Task: estimate the r2SCAN+U result for Ca1 Cr2 La2 O12 Ti2 in C2, monoclinic.
Answer: d_NN(Cr–O) 1.85 Å, d_NN(Ti–O) 1.90 Å, d_NN(La–O) 2.45 Å and d_NN(Ca–O) 2.48 Å

Q: What does the study of a defect in HSE06 (with r2SCAN's lattice and size correction) give for an antimony-for-titanium substitution in Ca2 Hf1 O6 Ti1 in R-3, rhombohedral?
A: The HSE06 defect acceptor level above the VBM is 4.08 eV, the min(E_T − E_V, E_C − E_T) for the deepest defect level in HSE06 is 1.29 eV and the HSE06 antimony donor ionization energy is 1.29 eV.

Q: What does r2SCAN+D3(BJ) give for Pt1 S3 Se1 Sn1 in Cm, monoclinic (uniaxial strain ε = +3% along [001])?
A: The softest optical mode frequency at q = 0 (negative if unstable) is 93.32 cm⁻¹.

Task: estimate the r2SCAN+rVV10 result for cubic PbTe(100)/monoclinic Y2SiO5(10-1).
Answer: interfacial work of separation 0.77 J m⁻², shortest film–substrate distance 2.49 Å and interface dipole barrier 0.04 eV